Simulation summary

Calculations on VTiN<sub>2</sub> (space group P6<sub>3</sub>/mmc, #194) with r2SCAN yield a magnetic moment of 0.00 μB/formula unit.
With r2SCAN, we obtain for AlMgRbP<sub>2</sub> (space group P2<sub>1</sub>/c, #14) a magnetic moment of 0.00 μB/formula unit.
With r2SCAN, we obtain for In<sub>2</sub>V<sub>2</sub>C (space group P-3m1, #164) a magnetic moment of 0.00 μB/formula unit.
With r2SCAN+rVV10, we obtain for La4SbTe7 (space group P-4m2) a magnetic moment of 0.00 μB/formula unit.
With OFR2, we obtain for In<sub>2</sub>Au<sub>2</sub>Co (space group P3m1, #156) (remark: another spin order may be lower) a magnetic moment of 1.20 μB/formula unit.
With r2SCAN+D4, we obtain for VSe<sub>2</sub> (vanadium diselenide) (space group Pnnm, #58) a magnetic moment of 0.00 μB/formula unit.
Calculations on Pb<sub>2</sub>Pd<sub>2</sub>Nd (space group I4/mmm, #139) with mBEEF (remark: not the ground state) yield a magnetic moment of 3.93 μB/formula unit.
With r2SCAN+rVV10, we obtain for Ta5Te2S2 (space group C2/m) a magnetic moment of 0.00 μB/formula unit.